crystal	space group	system	method	exfoliation energy in HSE06+TS [meV/Å²]
CaHBr	P4/nmm	scheme: MBD-FI, parts: layers	HSE06+TS (on r2SCAN+rVV10's structures)	32.1